First-principles data

Crystal; Space group; Case; Functional; Remark; Result
Mg3Ir4Al7; C2/m, No. 12; -; r2SCAN; -; "unscreened plasma energy of free electrons 3.75 eV; least unscreened plasma energy over polarisations 2.29 eV; lowest plasmon 17.58 eV; plasmonic quality −ε1/ε2 at 633 nm 0.10; sunlight absorbed by an opaque piece 45 %; daylight through a 10 nm film 38 %"
Ca3InAs2N; Immm, No. 71; -; r2SCAN; -; "quadrupole coupling size (As) 81.7 MHz; highest NQR line (As) 46.7 MHz; field gradient Vzz (N) 8.71 ×10²¹ V/m²; field gradient's asymmetry (N) 0.47; quadrupole coupling size (N) 4.30 MHz; highest NQR line (N) 3.73 MHz"
RbNdSeS; R3m, No. 160; -; HSE06; 4f levels left out; theoretical band gap 2.80 eV
Ba3V2O8; R-3m, No. 166; C_O, Wyckoff position 6c at (0, 0, 0.33), growth conditions giving the defect its lowest formation energy; r2SCAN with HSE06 band edges; -; "formation energy with Fermi level at valence band top (charge +3) -4.96 eV; formation energy with Fermi level at valence band top (charge +1) 0.36 eV; formation energy with Fermi level at valence band top (charge 0) 3.87 eV; formation energy with Fermi level at valence band top (charge -1) 7.36 eV; formation energy with Fermi level at valence band top (charge -2) 11.30 eV"
Nb6CuAsP; P-6; -1.2% biaxial strain in the (0001) plane; HSE06; -; theoretical band gap 0.00 eV
Cu2Mg7O9; P-1; at 300 K; r2SCAN; -; "lattice thermal conductivity (a) 14 W/(m K); lattice thermal conductivity (b) 10 W/(m K); lattice thermal conductivity (c) 11 W/(m K)"
Al3NPAs; Imm2, No. 44; -; PBEsol; -; bulk modulus 102 GPa
SrPt5Ge2; Immm; -; r2SCAN; -; states at the Fermi level 0.31 per eV per atom
Sr3Bi2 (11-20) surface; P-3m1, No. 164; slab thickness = 8.4 Å; r2SCAN+SOC; -; surface ionization energy 3.29 eV
CsCuIBr6; P1, No. 1; -; r2SCAN+rVV10; -; "energy above hull 62 meV/atom; cohesive energy 2.29 eV/atom; density 4.20 g/cm³; formation energy with spin-orbit coupling -0.598 eV/atom"
Pd6Si5; P21/m; neutral Pd vacancy, site 2e at 0.02 0.25 0.07, Pd-rich; r2SCAN; -; "unrelaxed formation energy 2.49 eV; change of net moment 0.0 μB"
Ca2MgIr2Al; Ibam, No. 72; -; r2SCAN; -; "plasma frequency 3.09 eV; rms Fermi velocity 5.62 ×10⁵ m/s; resistivity times mean free path 32.3 ×10⁻¹⁶ Ω m²; lowest plasma frequency 2.36 eV; highest plasma frequency 3.46 eV; resistivity times mean free path along best axis 26.6 ×10⁻¹⁶ Ω m²"